Task: estimate the r²SCAN+rVV10 result for KOsSi(001) surface (No. 129).
Answer: workfunction 2.10 eV

Task: estimate the PET-OMat-S (machine-learned potential) result for LaPd<sub>2</sub>Ga (No. 166).
Answer: E<sub>f</sub> -0.84 eV/atom

Task: estimate the DFT-r2SCAN result for ZnIn<sub>5</sub>Sn<sub>2</sub>O<sub>12</sub> (No. 24).
Answer: D<sub>calc</sub> 6.88 g/cm^3, energy relative to competing phases 45 meV per atom, cohesive energy 4.47 eV/atom and density of states at the Fermi level 0.05 per eV per atom

Q: What does DFT-HSE06 give for Na<sub>3</sub>AgAu<sub>2</sub>C<sub>6</sub> (No. 12)?
A: The calculated band gap E<sub>g</sub> is 1.85 eV.